Simulation summary

According to optB86b-vdW, GeSe2 in P-3m1 has a total spin moment of 0.00 μB per formula unit. According to GGA-PBE, TiTaGaC in P63mc has a net magnetic moment of 0.00 μB/formula unit. According to HISS, U2CoS5 in C2/c has a net moment per formula unit of 5.00 μB. According to HSE03, NaCeS2 in R-3m has a total spin moment of 1.0 μB/formula unit. According to HSE, BaBON in R3c has a magnetic moment of 0.00 μB per formula unit. At the r²SCAN level, Ga4Sb3As in I-42m shows a net moment of 0.00 μB/formula unit. According to r²SCAN, Ta4CoGe in Cmme has a net magnetic moment of 0.00 μB/formula unit. According to TASK, Ba2MnTeO6 in Fm-3m (remark: not the ground state) has a magnetic moment of 5.0 μB per formula unit.